| formula | symmetry | system | theory | result |
|---|---|---|---|---|
| Cu₂B₃S₂ | No. 87 | - | PBE | shear modulus 11 GPa; Young's modulus 28 GPa |
| SrBe₂(PO₄)₂ | No. 147 | - | r2SCAN | formation energy from the elements -2.79 eV/atom |
| SrCu₃O₄ | No. 123 | - | r²SCAN+rVV10 | density ρ 5.46 g/cm3; energy above the convex hull of competing phases 43 meV per atom; atomization energy per atom 4.56 eV/atom |
| cubic scandium nitride(001) surface | - | 8.9 Å thick | r2SCAN | surface ionization energy 3.65 eV |